Computed values

r²SCAN predicts that tetragonal Sr4Hg3Tl (I4/mmm) has a density of 7.56 g/cm³, an energy above competing phases of -2 meV/atom, a cohesive energy of 1.90 eV/atom and a states at Fermi level of 0.53 per eV per atom.
r2SCAN+rVV10 gives amorphous 67.5HfO2–32.5Sc2O3 (mol%) (remark: a learned potential made the glass) a density of 7.02 g/cm³.
r²SCAN predicts that monoclinic Gd8Nb7O28(PO4) (C2) has a density of 6.72 g/cm³, an energy above competing phases of 17 meV/atom and a cohesive energy of 6.95 eV/atom.
r²SCAN gives cubic Rh2CoAl (Fm-3m) a density of 9.32 g/cm³, an energy above competing phases of 55 meV/atom and a cohesive energy of 5.34 eV/atom.
r²SCAN gives cubic Cd2Nb2O7 (Fd-3m) a density of 6.19 g/cm³, an energy above competing phases of 13 meV/atom and a cohesive energy of 5.52 eV/atom. In experiments on it, the density is 6.28 g/cm³ (cubic, 298 K).
LAK gives orthorhombic Cs2RbK6P3 (Pmmn) a density of 2.89 g/cm³ and an energy above competing phases of 20 meV/atom.
r²SCAN gives monoclinic Na2RuO3 (C2/m) a density of 4.86 g/cm³, an energy above competing phases of -14 meV/atom and a cohesive energy of 4.36 eV/atom.
r²SCAN gives Fe2GaSb (P-6m2) a density of 7.28 g/cm³, an energy above competing phases of 279 meV/atom, a cohesive energy of 3.52 eV/atom and a states at Fermi level of 0.63 per eV per atom.
r2SCAN+rVV10 predicts that a-Sb22Se78 (remark: a learned potential made the glass) has a density of 4.804 g/cm³, a mean coordination of 2.32 and a formation energy of -0.0469 eV/atom.
r2SCAN+rVV10 gives tetragonal Ag2BeSnS4 (I-4) a density of 4.68 g/cm³, an energy above competing phases of 18 meV/atom and a cohesive energy of 3.79 eV/atom.
r²SCAN predicts that rhombohedral Fe3Ga2 (R-3m) has a density of 7.44 g/cm³, an energy above competing phases of 64 meV/atom, a cohesive energy of 3.99 eV/atom and a states at Fermi level of 0.48 per eV per atom.
r2SCAN+rVV10 predicts that a-Si28Ge20Sb18Se34 (remark: a learned potential made the glass) has a density of 4.345 g/cm³, a Young's modulus of 37.613 GPa, a mean coordination of 3.160, a mean bond length of 2.477 Å and a formation energy of -0.070 eV/atom.
r²SCAN gives hexagonal NdMn6Ge6 (P6/mmm) a density of 7.78 g/cm³.
r2SCAN+rVV10 gives tetragonal BaRhAuSb2 (P4/nmm) a density of 9.31 g/cm³.
r²SCAN predicts that monoclinic NaV3O8 (P21/m) has a density of 3.22 g/cm³, an energy above competing phases of 21 meV/atom and a cohesive energy of 5.63 eV/atom.
r²SCAN gives tetragonal SrPt3C (P4mm) a density of 13.98 g/cm³, a mean distance to the nearest neighbour of 2.256 Å, a lattice constant a of 4.023 Å, a lattice constant c of 5.028 Å and a mean distance from C to its 5 nearest neighbours of 2.148 Å.
r²SCAN gives rhombohedral Mg4SnB2 (R-3m) a density of 3.32 g/cm³, an energy above competing phases of 135 meV/atom, a cohesive energy of 3.27 eV/atom and a states at Fermi level of 0.29 per eV per atom.
r²SCAN gives D03 Fe3Ge a density of 8.39 g/cm³, an energy above competing phases of 65 meV/atom, a cohesive energy of 4.48 eV/atom and a states at Fermi level of 0.71 per eV per atom.
r²SCAN predicts that orthorhombic Y3CoAl3 (Imm2) has a density of 4.30 g/cm³, an energy above competing phases of 62 meV/atom, a cohesive energy of 4.36 eV/atom and a states at Fermi level of 0.62 per eV per atom.
r²SCAN gives tetragonal ordered Mg0.75Hg0.25Te (I-42m) a density of 4.76 g/cm³, an energy above competing phases of 10 meV/atom and a cohesive energy of 2.67 eV/atom.
r²SCAN gives CaBe2N2 (I4/mcm) a density of 2.73 g/cm³, an energy above competing phases of -92 meV/atom and a cohesive energy of 5.13 eV/atom.
r2SCAN+rVV10 predicts that a-Hf0.54Al0.46O0.812N0.638 (remark: a learned potential made the glass) has a density of 7.35 g/cm³.
r²SCAN gives cubic Zr6Co23 (Fm-3m) a density of 8.35 g/cm³, an energy above competing phases of -40 meV/atom, a cohesive energy of 5.12 eV/atom and a states at Fermi level of 0.68 per eV per atom.
r²SCAN gives NbRuMo2 (P4/mmm) a density of 10.24 g/cm³, a mean distance to the nearest neighbour of 2.729 Å, a lattice constant a of 4.472 Å, a lattice constant c of 3.128 Å and a mean distance from the Ru site to its 8 nearest neighbours of 2.729 Å.
r2SCAN+rVV10 gives a-Ge35Sb32Te33 (remark: a learned potential made the glass) a density of 5.73 g/cm³.
r²SCAN predicts that monoclinic Ag2CuF8 (P21/c) has a density of 4.88 g/cm³, an energy above competing phases of 44 meV/atom and a cohesive energy of 2.87 eV/atom.
r²SCAN predicts that Li3Pd4Sn11 (Amm2) has a density of 7.69 g/cm³, an energy above competing phases of 27 meV/atom, a cohesive energy of 3.46 eV/atom and a states at Fermi level of 0.30 per eV per atom.
r2SCAN+rVV10 gives triclinic CoIrSb4C6O6F26 (P1) a density of 3.57 g/cm³, an energy above competing phases of 151 meV/atom and a cohesive energy of 4.40 eV/atom.
r²SCAN predicts that AuSbO4 (P21/m) has a density of 8.35 g/cm³ and a cohesive energy of 3.76 eV/atom.
r²SCAN predicts that Sr3Ru2O7 (Ccce) has a density of 6.09 g/cm³.
r2SCAN+rVV10 predicts that monoclinic CuRu2OI6 (C2/m) has a density of 6.09 g/cm³, an energy above competing phases of 46 meV/atom, a cohesive energy of 3.19 eV/atom and a states at Fermi level of 0.53 per eV per atom.
r2SCAN+rVV10 gives trigonal Pb8Tb18MgI18 (P-3m1) a density of 7.16 g/cm³, an energy above competing phases of 34 meV/atom and a states at Fermi level of 0.24 per eV per atom.